Simulation summary

crystal	space group	system	method	PBEsol energy relative to the lower-energy structure in its trial report [meV/atom]
C15 ScIr2	Fd-3m	compare: structure	PBEsol against the same structure	40